First-principles data

Compound & Space group & System & measured & Theory & Remark & Result \\
\hline
Hf$_3$Sn$_2$S$_8$(1 0 0) slab & C2/m, no. 12 & top layer Sn, then 4 S & - & DFT-r2SCAN & - & E$_{surf}$ 0.12 J/m^2 \\
RhCo$_2$Ni(1 0 0) slab & I4/mmm, no. 139 & 7.1 Å thick film & - & DFT-PBEsol & - & E$_{surf}$ 2.72 J/m^2 \\
BeAlB & F$\bar{4}$3m, no. 216 & valence-band holes & - & r2SCAN with spin–orbit coupling & The undoped crystal's own electrons and holes change the coefficient by 10 μV/K or more up to 10²⁰ per cm³ at 300 K, up to 10²⁰ at 600 K and up to 10²⁰ at 900 K, and the second set's often at heavier doping and lower temperature too. Those values hang on the gap, and on giving electrons and holes the same relaxation time. r2SCAN can close a real gap. HSE06 gives these bands a gap of 0.24 eV & Seebeck coefficient (1e+18 cm⁻³ doping, 900 K) 19 μV/K; Seebeck coefficient (1e+19 cm⁻³ doping, 900 K) 26 μV/K; Seebeck coefficient (1e+20 cm⁻³ doping, 900 K) 89 μV/K; Seebeck coefficient (1e+21 cm⁻³ doping, 900 K) 93 μV/K \\
MgAl$_2$(AsO$_4$)$_2$(OH)$_2$·8H$_2$O & P$\bar{1}$, no. 2 & - & density = 2.46 g/cm³ (maghrebite, triclinic, X-ray density from cell) & DFT-r2SCAN & - & modulus of rigidity (G) 32.4 GPa; Young's modulus 81.8 GPa; ν 0.26; crystallographic density D$_x$ 2.55 g/cc; incompressibility K 55.0 GPa; universal elastic anisotropy index 0.74 \\
MgPdIn$_4$ & I4/mcm, no. 140 & - & - & DFT-r2SCAN & - & CIELAB lightness L* 88; a* value -1; CIE b* 0.00; CIELAB chroma C* 1 \\
MgPdGa & P$\bar{6}$m2, no. 187 & - & - & DFT-r2SCAN & - & volume-specific absorption cross-section σ$_{abs}$/V of a small sphere in H₂O (400–700 nm) 18 μm²/μm³; volume-specific absorption cross-section σ$_{abs}$/V of a small sphere in H₂O (700–1350 nm) 4.6 μm²/μm³ \\
Sc$_4$Mg$_3$Ga & P4/mmm, no. 123 & - & - & DFT-r2SCAN & - & log-log slope of magnetic moment versus volume 1.96; incompressibility K 56.8 GPa \\
Ba2Pd3ZnSb4 & P-4m2 & - & - & r2SCAN+rVV10 & - & λ at the reflectance dip 570 nm; reflectance at the local minimum of the reflection spectrum 34 % \\